First-principles data

We ran r2SCAN on Ba2LaFe3O9 (space group P-3m1, #164) and found that its magnetic moment is 0.00 μB/formula unit.